DFT results

PBEsol predicts that B2 PtTi (space group Pm-3m) has a conventional cell volume of 30.92 Å³, a number of atoms in the cell of 2 and a volume per atom of 15.46 Å³.

HSE06 predicts that Li2BaY2Sc2Te6 (space group R-3m) has a volume of the conventional unit cell (hexagonal axes) of 1086 Å³, a number of atoms in the cell of 39 and a volume per atom of 27.85 Å³.

HSE06 predicts that the sodium lutetium palladium sulfide Na7Lu8PdS16 (space group C2/m) has a conventional cell volume (Z = 2) of 1382 Å³.

PET-MAD-S 1.6 (machine-learned potential) gives WTiRu2O8 (space group P2/m) a cell volume (Z = 1) of 128.7 Å³.

SevenNet-l3i5 (machine-learned potential) gives In4 N3 Sb1 (space group P-43m) a unit cell volume (8 atoms) of 160.4 Å³ and a volume per atom of 20.05 Å³.

AM05 gives YMgRh2Ge2 (space group P-3m1) a unit cell volume (6 atoms) of 102.0 Å³.

TM predicts that intermetallic TiCu3 (space group P4/mmm) (remark: doubtful) has a unit-cell volume of 51.51 Å³, a number of formula units Z of 1 and a volume per atom of 12.88 Å³.

PBEsol predicts that As2 Mg1 O6 (space group C2/c) has a volume of the conventional unit cell of 465.1 Å³ and a number of atoms in the cell of 36.

PBEsol predicts that As1 B3 P1 Sb1 (space group P3m1) has a unit cell volume (Z = 1) of 85.98 Å³ and a volume per atom of 14.33 Å³.

r²SCAN+rVV10 predicts that CaMn2N2 (space group I4/mmm) has a unit cell volume of 123.6 Å³ and a number of atoms in the cell of 10.

r²SCAN+rVV10 gives In1 Si1 Te3 (space group P63/mcm) a volume of the conventional unit cell (Z = 4) of 691.6 Å³ and a volume per atom of 34.58 Å³.

MACE-MPA-0 (machine-learned potential) gives Sc2GaAl3 (space group Pmm2) a cell volume of 108.9 Å³ and a number of formula units Z of 1.

optB88-vdW predicts that Hf3 S4 Te2 (space group C2/m) has a unit cell volume (18 atoms) of 476.4 Å³.

rVV10 predicts that Ga1 S1 Sb3 Se3 Te2 (space group Cm) has a volume of the conventional unit cell of 588.1 Å³ and a number of atoms in the cell of 20.

LDA predicts that the lithium gallium carbide LiGaC (space group F-43m) has a unit-cell volume (12 atoms) of 115.7 Å³.

r²SCAN predicts that the tin tungsten oxide SnWO4 (space group C2/c) has a volume of the conventional unit cell (24 atoms) of 356.9 Å³.